First-principles data

Ga3NiSr3 [C2/m]; r²SCAN; elastic constant C46: 5.8 GPa
GaFe4Sb12 [Im-3]; r²SCAN; elastic constant C11: 165 GPa; elastic constant C12: 28.5 GPa; elastic constant C44: 41.0 GPa
Hf4GeC2P [P-6m2]; r²SCAN; elastic constant C11: 321 GPa; elastic constant C12: 85.8 GPa; elastic constant C13: 110 GPa; elastic constant C33: 333 GPa; elastic constant C44: 133 GPa
Al2SrBa2As4 [C2/m]; r2SCAN+rVV10; elastic constant C11: 83.3 GPa; elastic constant C12: 19.5 GPa; elastic constant C13: 20.4 GPa; elastic constant C22: 95.4 GPa; elastic constant C23: 26.3 GPa; elastic constant C33: 84.7 GPa
Al4GaP5 [Imm2]; r²SCAN; elastic constant C44: 67.8 GPa; elastic constant C55: 68.0 GPa; elastic constant C66: 36.2 GPa
Zn2SrO3 [Immm]; r²SCAN; elastic constant C11: 193 GPa; elastic constant C12: 85.4 GPa; elastic constant C13: 75.0 GPa; elastic constant C22: 200 GPa; elastic constant C23: 126 GPa; elastic constant C33: 258 GPa
Mo9W2 [C2/m]; r²SCAN; elastic constant C11: 486 GPa; elastic constant C12: 171 GPa; elastic constant C13: 188 GPa; elastic constant C22: 502 GPa; elastic constant C23: 171 GPa; elastic constant C33: 485 GPa
DyMnO3 [Pnma]; r2SCAN+U; elastic constant C44: 84.0 GPa; elastic constant C55: 81.9 GPa; elastic constant C66: 102 GPa
PtZrGe [Pnma]; r²SCAN; elastic constant C11: 270 GPa; elastic constant C12: 132 GPa; elastic constant C13: 119 GPa; elastic constant C22: 275 GPa; elastic constant C23: 134 GPa; elastic constant C33: 333 GPa
SnNi2Ti2Sb [I-42d]; r²SCAN; elastic constant C11: 240 GPa; elastic constant C12: 87.9 GPa; elastic constant C13: 87.7 GPa; elastic constant C33: 239 GPa; elastic constant C44: 72.7 GPa; elastic constant C66: 73.0 GPa
BaHfN2 [P4/nmm]; r²SCAN; elastic constant C11: 175 GPa; elastic constant C12: 125 GPa; elastic constant C13: 74.6 GPa; elastic constant C33: 139 GPa; elastic constant C44: 35.9 GPa; elastic constant C66: 110 GPa
ZrMo2O8 [Pmn21]; r²SCAN; elastic constant C44: 40.7 GPa; elastic constant C55: 16.4 GPa; elastic constant C66: 28.2 GPa
Sr2TiNbO6 [P4/mmm]; r2SCAN+U; elastic constant C11: 367 GPa; elastic constant C12: 97.7 GPa; elastic constant C13: 99.2 GPa; elastic constant C33: 356 GPa; elastic constant C44: 92.6 GPa; elastic constant C66: 92.5 GPa
Al3Rh4Fe [P4/mmm]; r²SCAN; elastic constant C11: 372 GPa; elastic constant C12: 126 GPa; elastic constant C13: 150 GPa; elastic constant C33: 347 GPa; elastic constant C44: 124 GPa; elastic constant C66: 95.9 GPa
In2Co21B6 [Fm-3m]; r²SCAN; elastic constant C11: 271 GPa; elastic constant C12: 168 GPa; elastic constant C44: 88.9 GPa
CaRh3C [Pm-3m]; r²SCAN; elastic constant C11: 321 GPa; elastic constant C12: 118 GPa; elastic constant C44: 71.0 GPa